DFT results

| Crystal | Space group | Theory | Magnetic moment per atom [Bohr magnetons per atom] |
|---|---|---|---|
| Ga2RbGe | No. 139 | r2SCAN+rVV10 | 0.00 |
| AuZnF6 | No. 14 | r2SCAN | 0.00 |
| VCaSi2O7 | No. 5 | r2SCAN+U | 0.09 |
| Ni2CoSe4 | Cm | r2SCAN | 0.03 |